First-principles data

[PET-OMAD-S (machine-learned potential)] AgMg2AlSe4 in I-42m: conventional cell volume = 401.6 Å³, number of formula units Z = 2
[MEAM (force field)] Ti2Al in P-62m: conventional cell volume = 101.0 Å³, number of atoms in the cell = 6
[PBE] Pb2TeSe in Cm: unit-cell volume = 809.9 Å³, number of atoms in the cell = 24, volume per atom = 33.75 Å³
[GFN1-xTB (tight binding)] ordered In0.25Ga0.75N in Amm2: cell volume V (16 atoms) = 221.7 Å³, volume per atom = 13.85 Å³
[PBEsol] ordered Sc0.5In0.5N in P-3m1: unit cell volume = 142.5 Å³, number of atoms in the cell = 12
[r2SCAN+rVV10] CsKPt in P6_3/mmc: volume of the unit cell (Z = 2) = 193.6 Å³, volume per atom = 32.27 Å³
[PET-OMAD-S+D3(BJ) (machine-learned potential)] AgLiCdSiSe4 in I-4: unit cell volume (Z = 2) = 370.0 Å³, volume per atom = 23.13 Å³
[r²SCAN] B3Al2As4Sb in R3m: volume of the conventional unit cell (hexagonal axes) = 546.4 Å³, number of atoms in the cell = 30, volume per atom = 18.21 Å³
[r2SCAN+SOC] Zr2TiZn3 in P4/mmm: cell volume = 103.7 Å³, number of formula units Z = 1
[r²SCAN] PdCu7 in Fm-3m: conventional cell volume = 382.3 Å³, number of atoms in the cell = 32
[PBE] TmFe2C2 in Fddd: unit cell volume (40 atoms) = 440.4 Å³
[PBEsol] B1 aluminium arsenide: unit-cell volume = 145.0 Å³, number of formula units Z = 4
[LC-ωPBE] Pb3Zn2S2Se3 in R3m: cell volume V (hexagonal axes, Z = 3) = 784.1 Å³
[r2SCAN+D3] BaAl2Si4 in Cmc2_1: conventional cell volume = 609.3 Å³, number of formula units Z = 4
[r²SCAN] Li2Cu2F5 in P2_1/m: unit cell volume = 189.9 Å³, number of atoms in the cell = 18, volume per atom = 10.55 Å³
[MACE-MPA-0+D3(BJ) (machine-learned potential)] bismuth sulphide (Bi2S3) in R-3c: conventional cell volume (hexagonal axes) = 812.6 Å³, number of formula units Z = 6